First-principles data

## Ba2Rh2GeSi [P4mm]
r²SCAN+rVV10 results
lowest plasmon: 10.55 eV
plasmonic quality −ε1/ε2 at 633 nm: 0.02
sunlight absorbed by an opaque piece: 53 %
daylight through a 10 nm film: 46 %